First-principles data

r2SCAN+rVV10 with HSE06 band edges predicts that an orthorhombic LaRh(010)/cubic Cs2ZrCl6(110) stack (remark: this method failed a lab check: a barrier's change between two metals on one substrate) has an electron barrier of 0.40 eV and a hole barrier of 4.53 eV.

r2SCAN+rVV10 with HSE06 band edges predicts that a CoAl(110) coating on Al2O3(01−12) (corundum type) has an electron barrier of 3.92 eV.

r2SCAN+rVV10 with HSE06 band edges gives RuAl(110) on LaScO3(001) (orthorhombic perovskite structure) an electron barrier of 2.48 eV.

r2SCAN with HSE06 band edges gives O-terminated diamond(100) covered by MoRh3 (remark: this method failed its lab check) an electron barrier of 3.25 eV and a hole barrier of 2.05 eV.

r2SCAN with HSE06 band edges predicts that c-BN(001) covered by La2Ni3 (remark: this method failed its lab check) has an electron barrier of 4.18 eV and a hole barrier of 1.60 eV.

r2SCAN+rVV10 with HSE06 band edges gives Fm-3m Cu(111) on R-3m MgB9N(0001) (remark: this method failed a lab check: a barrier's change between two metals on one substrate) an electron barrier of 1.43 eV and a hole barrier of 0.93 eV.

r2SCAN with HSE06 band edges gives Nb3Ga2 on N-terminated diamond(110) (remark: this method failed its lab check) an electron barrier of 2.88 eV and a hole barrier of 2.42 eV.

r2SCAN+rVV10 with HSE06 band edges gives a hexagonal ScB2(11-20)/tetragonal PtS(101) stack (remark: this method failed a lab check: a barrier's change between two metals on one substrate) an electron barrier of 0.554 eV and a hole barrier of 1.01 eV.

r2SCAN+rVV10 with HSE06 band edges gives a cubic LuRh2(110)/orthorhombic GdAlO3(100) stack (remark: this method failed a lab check: a barrier's change between two metals on one substrate; 4f levels left out) an electron barrier of 2.09 eV and a hole barrier of 4.75 eV.

r2SCAN with HSE06 band edges gives Ta on GaN(0001) (remark: this method failed its lab check) an electron barrier of -0.10 eV and a hole barrier of 3.26 eV.

r2SCAN with HSE06 band edges gives Ge(100) covered by VGe2 an electron barrier of 0.60 eV and a hole barrier of 0.05 eV.

r2SCAN+rVV10 with HSE06 band edges gives a cubic Fe(111)/orthorhombic SrZnO2(001) stack (remark: this method failed a lab check: a barrier's change between two metals on one substrate) an electron barrier of 1.49 eV and a hole barrier of 2.36 eV.

r2SCAN with HSE06 band edges gives NiSi2 on InAlP2(001) (remark: this method failed a lab check: a barrier's change between two contacts on one III–V crystal; this method failed a lab check: a barrier's change between two nitrides or other such compounds on Si or Ge) an electron barrier of 1.18 eV and a hole barrier of 1.05 eV.

r2SCAN with HSE06 band edges predicts that VIr3 on c-BN(001) (remark: this method failed its lab check) has an electron barrier of 3.34 eV and a hole barrier of 2.44 eV.

r2SCAN+rVV10 with HSE06 band edges gives Cmcm Y3Ge4(001) on I41/amd Mg2NF(101) (remark: this method failed a lab check: a barrier's change between two metals on one substrate) an electron barrier of 0.37 eV and a hole barrier of 3.30 eV.

r2SCAN+rVV10 with HSE06 band edges gives a cubic Au(111)/cubic Bi4Si3O12(100) stack, fit 3 (remark: this method failed a lab check: a barrier's change between two metals on one substrate) an electron barrier of 2.22 eV and a hole barrier of 2.61 eV.

r2SCAN+rVV10 with HSE06 band edges gives a hexagonal Pr(0001)/cubic BAs(110) stack (remark: this method failed a lab check: a barrier's change between two metals on one substrate; 4f levels left out) an electron barrier of 1.40 eV and a hole barrier of 0.351 eV.

r2SCAN+rVV10 with HSE06 band edges predicts that 1L HfS2 supported on Sc(0001) (remark: the sheet didn't stay whole; this method failed a lab check: a barrier's change between two contacts, against spectra) has an electron barrier of 0.369 eV and a hole barrier of 1.68 eV.

r2SCAN with HSE06 band edges predicts that MgAu on c-BN(001) (remark: this method failed its lab check) has an electron barrier of 2.48 eV and a hole barrier of 3.31 eV.

r2SCAN+rVV10 with HSE06 band edges gives a cubic SrTl(111)/hexagonal Al5C3N(0001) stack (remark: this method failed a lab check: a barrier's change between two metals on one substrate) an electron barrier of 0.633 eV and a hole barrier of 1.67 eV.

r2SCAN+rVV10 with HSE06 band edges gives a tetragonal NbPd3(001)/orthorhombic AgCuS(010) stack (remark: this method failed a lab check: a barrier's change between two metals on one substrate) an electron barrier of 0.05 eV and a hole barrier of 1.08 eV.

r2SCAN with HSE06 band edges gives Si(110) covered by LaCu2 (remark: this method failed its lab check) an electron barrier of 0.47 eV and a hole barrier of 0.65 eV.

r2SCAN with HSE06 band edges predicts that Si(110) covered by NiSi, with segregated Pd (remark: this method failed its lab check) has an electron barrier of 0.55 eV and a hole barrier of 0.57 eV.

r2SCAN+rVV10 with HSE06 band edges predicts that P63/mmc Zr(0001) on Pm-3m SrZrO3(100), fit 3 (remark: this method failed a lab check: a barrier's change between two metals on one substrate) has an electron barrier of 1.16 eV and a hole barrier of 3.69 eV.